Computed values

RbK2InAs2 (space group Ibam), temperature: 300
functional: Boltzmann equation in r2SCAN+rVV10
r2SCAN BTE lattice thermal conductivity at 300 K, averaged over x, y and z: 0.66 W/(m K)
minimum principal component of κ_ph(300 K) from the BTE at the r²SCAN level: 0.60 W/(m K)
ratio of κ_L in the most conductive direction to that in the least conductive at 300 K (Boltzmann transport, r²SCAN): 1.17
r2SCAN+vdW average phonon linewidth-to-frequency ratio at 300 K: 4.7 %
relative coherence contribution to the lattice thermal conductivity at 300 K (dispersion-corrected r2SCAN): 23 %

Cr1 Fe1 O6 Te1 (space group P-42_1m, no. 113), temperature: 300
functional: Boltzmann equation in r2SCAN
remark: without scattering by spins
r2SCAN BTE lattice thermal conductivity at 300 K, averaged over x, y and z: 20.11 W/(m K)
smallest principal value of the lattice thermal conductivity tensor at 300 K calculated with the r²SCAN functional: 19.82 W/(m K)
ratio of κ_L in the most conductive direction to that in the least conductive at 300 K (Boltzmann transport, r²SCAN): 1.04

Sb1 Sc1 Te3 (space group R3m, no. 160), temperature: 300
functional: Boltzmann equation in r2SCAN+rVV10
r2SCAN BTE lattice thermal conductivity at 300 K, averaged over x, y and z: 2.77 W/(m K)
lowest directional κ_L at 300 K (r2SCAN+vdW): 1.29 W/(m K)
ratio of κ_L in the most conductive direction to that in the least conductive at 300 K (Boltzmann transport, r²SCAN): 2.72
r2SCAN+vdW average phonon linewidth-to-frequency ratio at 300 K: 1.7 %
r2SCAN BTE coherent share of κ_lat at 300 K: 2.18 %